Computed values

formula, space group, method, result
LaIr2Al3, P6/mmm, r2SCAN, unit cell volume (6 atoms) 108.5 Å³
normal spinel Mg2SnO4, -, r2SCAN, unit cell volume 630.0 Å³; number of formula units Z 8